At the HSE06 level, Ge2SeS in R3m shows a volume of the conventional unit cell (hexagonal axes) of 269.3 Å³ and a number of formula units Z of 3.